crystal	space group	functional	cell volume [Å³]	number of atoms in the cell
Sr2Y2O5	Pnnm, #58	r²SCAN	548.3	36